Crystal	Symmetry	System	Theory	Remark	Result	measured
zinc-blende BeTe	-	-	HSE06+D3	-	computed least direct gap 4.42 eV; density 5.33 g/cm³; energy above competing phases -451 meV/atom	smallest direct gap = 4.2 eV, density = 5.09 g/cm³
Ru4TaNb3C6	P1	-	r2SCAN	-	mean distance from Nb to its 5 nearest neighbours 2.236 Å	-
trigonal RbKNaAs	P-3m1, no. 164	-	r²SCAN + spin-orbit coupling	-	valence spin splitting 0.00 meV; valence spin splitting coefficient α 0.00 eV Å; conduction spin splitting 0.00 meV; conduction spin splitting coefficient α 0.00 eV Å	-
tetragonal Ca2CuFeO3S	P4/nmm, no. 129	neutral O-site vacancy, oxygen-rich environment, lattice site 4f at (x, y, z) = (0.75, 0.25, 0.29)	r2SCAN	-	formation energy 4.52 eV	-
rhombohedral ordered Ba0.75Ca0.25Pd2	R3m, no. 160	-	r2SCAN	-	permittivity at 633 nm (ε1) 3.0; permittivity at 633 nm (ε2) 23	-
MnRh5S8	F-43m	-	r2SCAN	-	formation energy -0.64 eV/atom	-
orthorhombic NbNiAs2	Pnma, no. 62	-	r2SCAN	-	colour CIELAB (L*) 74; colour CIELAB (a*) 1; colour CIELAB (b*) 3; colour CIELAB (C*) 3	-
rhombohedral BiI3	-	Cu at an interstitial site	r²SCAN+rVV10 with HSE06 band edges	further charges may be stable	emission width at 300 K (hole capture at charge -1) 0.43 eV	-
Tl4MnPu3O12	Im-3m	-	r²SCAN shifted to the HSE06 gap	-	direct absorption at 589 nm 23 per μm; efficiency of an ideal solar cell 0.5 μm thick by direct absorption 26.0 %	-
monoclinic Ga2O3	-	Ga-site vacancy	HSE06	the host may rearrange around v_Ga(-2); v_Ga can rearrange into a lower defect	transition level above valence band (-1/-2) 2.06 eV; transition level below conduction band (-1/-2) 2.12 eV; transition level above valence band (-2/-3) 2.13 eV; transition level below conduction band (-2/-3) 2.05 eV	-
Au(001)/Pt-terminated PtCoO2(0001)	-	-	r²SCAN+rVV10	-	work of separation 3.95 J/m²; work of adhesion (at most twice the metal's surface energy) 2.79 J/m²; contact angle 0 degrees; spacing 2.34 Å	-
Mg2Sn2As3P	C2	at 600 K	r²SCAN+rVV10	-	cubic forces at classical thermal displacements percent of harmonic 26; four phonon percent of heat carrying phonons scattering 17; tunnelling percent of conductivity 2	-
orthorhombic La3Sc2Ag3	Immm, no. 71	-	r2SCAN	-	density 6.39 g/cm³	-
monoclinic CsAgZrTe3	P2_1/m, no. 11	-	r²SCAN+rVV10	-	density 5.82 g/cm³; energy above competing phases -9 meV/atom; cohesive energy 3.88 eV/atom	-
NASICON-type RbZr2(PO4)3	-	H at an interstitial site	HSE06	-	transition level above valence band (+1/-1) 4.44 eV; transition level below conduction band (+1/-1) 1.88 eV	-
tetragonal LaOBr	P4/nmm, no. 129	at 600 kelvin	r2SCAN	-	lattice thermal conductivity 2.5 W/(m K); isotopically pure lattice thermal conductivity 2.5 W/(m K); lattice thermal conductivity in 100 nm grains 2.2 W/(m K); lattice thermal diffusivity 1.3 mm²/s; isochoric heat capacity 1.84 MJ/(m³ K); heat capacity weighted anharmonic linewidth percent of frequency 4.4	-
ZnSe(110) (F-43m) on BaTi2O5(10-1) (C2)	-	-	r²SCAN+rVV10	-	work of separation 0.870 J/m²; shortest distance across 1.98 Å; interface dipole 0.626 eV	-
cubic CoCu	Pm-3m, no. 221	-	MS-B86bl	-	computed band gap 0.00 eV	-
orthorhombic RbCaF3	-	-	HSE06	-	computed band gap 8.80 eV	RbCaF3 (perovskite, Pm-3m): band gap = 10.8 eV (impurity luminescence excitation spectrum)
cubic Zn3BeSe4	P-43m, no. 215	(110) surface, terminated by Se over 2 Zn, from the bulk band edges	r2SCAN	-	surface electron affinity 3.48 eV	-
monoclinic Ag3AsO4	C2/c, no. 15	-	GW (G0W0@r²SCAN)	-	quasiparticle weight at valence top 0.73; quasiparticle weight at conduction bottom 0.77	-
orthorhombic LaPdZn2	Cmcm, no. 63	-	r2SCAN	-	states at the Fermi level per eV per atom of its element (La 5d) 0.81; states at the Fermi level per eV per atom of its element (La 4f) 0.11; states at the Fermi level per eV per atom of its element (Pd 4d) 0.12; states at the Fermi level per eV per atom of its element (Zn 3d) 0.008	-
tetragonal Sc3TiGa12	P4/mmm, no. 123	-	r2SCAN	-	states at the Fermi level 0.40 per eV per atom	-
trigonal AlSiCN	P3m1, no. 156	-	r²SCAN, static, by perturbation theory	-	largest static d for like polarisations 4.93 pm/V; powder-averaged static d 3.39 pm/V	-